| crystal | symmetry | theory | result |
|---|---|---|---|
| HfRu₂V | Fm3̄m, #225 | DFT-r2SCAN | volume of the unit cell 243.5 Å³; number of formula units Z 4 |
| Sr3ZnAs2O9 | P-3m1 | r2SCANh | volume of the unit cell (15 atoms) 169.9 Å³; volume per atom 11.33 Å³ |
| calcium telluride | P6₃/mmc, #194 | DFT-r2SCAN | volume of the unit cell (Z = 2) 131.3 Å³; volume per atom 32.83 Å³ |
| GeNiSiTi | Pmn2₁, #31 | DFT (LDA) | volume of the unit cell 105.4 Å³; number of atoms in the cell 8 |